First-principles data

tetragonal Ca2Ni4AgP3 (P-4m2) by PBEsol+DMFT → calculated energy gap 0.0 eV
Bi2Sb2GeTe7 (P-3m1), disordered solid solution by hybrid DFT (HSE06) → calculated bowing constant of the band gap -0.06 eV
In3AlO6 (R-3), (21-34) surface, ending in In2O3 over In2Al2O6 by DFT (r2SCAN) → change in distance of the outermost O atoms from the slab midplane on relaxation 0.00 angstrom, change in distance of the outermost In atoms from the slab midplane on relaxation -0.31 angstrom
CaSO4 (P6222), at 600 K by DFT (r2SCAN) → κ_ph 1.5 W/(m·K), k_L (no isotope scattering) 1.5 W/(m·K), lattice thermal conductivity at a crystallite size of 100 nm 1.4 W/(m·K), lattice thermal diffusivity α_L 0.63 mm²/s, volumetric heat capacity at constant volume 2.41 MJ/(m³ K)
monoclinic Zr2Nb4Al3C3 (C2/c) by DFT (r2SCAN) → modulus of rigidity 108 GPa, elastic modulus 266 GPa, Poisson ratio 0.23, calculated density 6.07 g/cm3, bulk modulus −V(∂P/∂V) 166 GPa, Ranganathan–Ostoja-Starzewski anisotropy index 0.01
SrCa2NAs (P4/mmm) by hybrid DFT (HSE06) → frequency of the lowest Γ-point optical mode (negative values denote imaginary frequencies) 36.03 cm-1
KCeMnTe3 (Cmcm) by r2SCAN+rVV10 → magnitude of the Ce spin magnetic moment with spin-orbit coupling 1.03 Bohr magnetons, magnitude of the Mn spin magnetic moment with spin-orbit coupling 4.28 Bohr magnetons
monoclinic K3Ac2BiO6 (C2/m) by r2SCAN shifted to the HSE06 gap → refractive index at 589 nm normal to the ab plane 1.95, real part of the refractive index for E ∥ a at 589 nm 2.08, index of refraction along b at a wavelength of 589 nm 2.08
wurtzite CuH(11-20) surface, outermost layer CuH, subsurface CuH, from the bulk band edges by hybrid DFT (HSE06) → surface electron affinity (EA) 3.5 eV
monoclinic TlAg2CaCl8 (P2/m) by r2SCAN+rVV10 → Tl 6s orbital occupancy per atom 1.1, normalized first moment of the occupied Tl 6s projected density of states about the VBM -6.62 eV, Tl 6p orbital occupancy per atom 1.3, Ag 4d orbital occupancy per atom 9.7, normalized first moment of the occupied Ag 4d projected density of states about the VBM -2.55 eV, Cl 3p orbital occupancy per atom 5.5
orthorhombic Y7Ni2S2 (Imm2) by DFT (r2SCAN) → mean atoms-in-molecules (AIM) basin volume for Y 20.0 Å^3, mean atoms-in-molecules (AIM) basin volume for Ni 32.2 Å^3, mean atoms-in-molecules (AIM) basin volume for S 28.5 Å^3
cubic Cd3BeSe4 (P-43m) by r2SCAN and r2SCAN+rVV10 (remark: signs depend on the cell's orientation) → electro-optical coefficient r41 -2.71 pm/V
monoclinic Co3Rh2 (C2/m) by DFT (r2SCAN) → μ_Rh 0.91 Bohr magnetons
monoclinic Ba2Mg3F10 (C2/m), substitutional potassium on the barium site (KBa), 4i position, fractional coordinates 0.11, 0, 0.72 by r2SCAN with HSE06 band edges (remark: further charges may be stable) → acceptor ionization energy (0/1-) 2.53 eV, (0/1-) thermodynamic transition level below the conduction band edge 6.96 eV
ZrTaFe2 (P4/mmm) by DFT (r2SCAN) → reflectivity for light of wavelength 450 nm 54 %, reflectivity for light of wavelength 550 nm 53 %, reflectivity for light of wavelength 633 nm 57 %, reflectivity for light of wavelength 650 nm 56 %
copper indium diselenide (101) (I-42d) with an indium monoselenide (0001) (R3m) overlayer by r2SCAN+rVV10 with HSE06 band edges → valence band offset E_v(film) − E_v(substrate) -0.03 eV, conduction band offset E_c(film) − E_c(substrate) 0.35 eV
tetragonal ZrNi6Al (P4/mmm), at 4 GPa by hybrid DFT (HSE06) → atomic volume 12 Å³/atom
cubic Cs2KGdI6 (Fm-3m) by r2SCAN+rVV10 → energy above the ground-state hull 49 meV atom⁻¹, cohesive energy (E_coh) 3.23 eV/atom, calculated density 4.10 g/cm3, heat of formation with spin-orbit effects included -1.669 eV/atom
Be2HgZnTe4 (P3m1) by PBEsol+U → calculated direct gap E_g,dir 0.738 eV
monoclinic Pt2WO5 (Cm) by DFT (r2SCAN) → ΔH_f -1.3 eV/atom
trigonal Sr3ZnNb2O9(01-11) surface (P-3m1), outermost layer Sr3O3, subsurface ZnNb2O6, from the bulk band edges by DFT (r2SCAN) → surface ionization energy 4.5 eV
cubic U6Fe16Si7C (Fm-3m) by DFT (r2SCAN) → calculated band gap with SOC 0.00 eV
orthorhombic CrSe2 (Cmcm) by optPBE-vdW → maximum local spin moment 0.808 Bohr magnetons
tetragonal CsLi2BaCl5 (P4/mmm) by r2SCAN+rVV10 shifted to the HSE06 gap → photon energy at which the direct absorption coefficient reaches 1 μm⁻¹ 6.50 eV, calculated energy difference ΔE (absorption onset minus band gap) 0.15 eV, photon energy at which the direct absorption coefficient reaches 10 μm⁻¹ 7.49 eV, α_dir(589 nm) 0.00 per μm, limiting efficiency of a 0.5-micrometre-thick solar cell based on the direct absorption spectrum 0.0 %
orthorhombic Ag2AsS3(010) surface (Imm2), t_film = 5.7 Å by DFT-LDA → electronic density of states near the Fermi level (within about 0.2 eV) 0.384 states/eV per atom
orthorhombic Ca2AgIn (Pmma) by DFT (r2SCAN) → L* value 78, CIELAB a* 4, yellowness (b*) 3, C*_ab 5
zinc-blende CdS (F-43m) by PBEsol+D3(BJ) → calculated energy gap 0.9 eV; vs measured: band gap 2.4 eV (sphalerite)
hexagonal ScRh6P4 (P-6), dilute Cu impurity by DFT (r2SCAN) (remark: it replaces Rh) → solution energy at the solubility limit 0.11 eV, solute-induced volume change -2.2 Å³ per solute atom
monoclinic Y3Pt4Ga2 (C2/m) by DFT (r2SCAN) → mean atoms-in-molecules (AIM) basin volume for Y 15.5 Å^3, mean atoms-in-molecules (AIM) basin volume for Pt 26.1 Å^3, mean atoms-in-molecules (AIM) basin volume for Ga 16.1 Å^3
tetragonal YCo2B2C (I4/mmm) by DFT (r2SCAN) → bare plasma frequency ω_pl 3.19 eV, rms electron group velocity at E_F 3.29 ×10⁵ m/s, ρ_0 × λ 16.6 ×10⁻¹⁶ Ω m², lowest free-carrier plasma energy 2.69 eV, highest plasma frequency ω_p in any direction 3.41 eV, ρ_0λ along the best axis 14.6 ×10⁻¹⁶ Ω m²
cubic LiMg3Rh2(331) surface (Fd-3m) by DFT (r2SCAN) → γ_surf 1.2 J/m^2
orthorhombic BaCuAs2 (Cmcm), biaxially strained by -0.5% in the (001) plane by DFT (PBEsol) → atomic volume 22 Å³/atom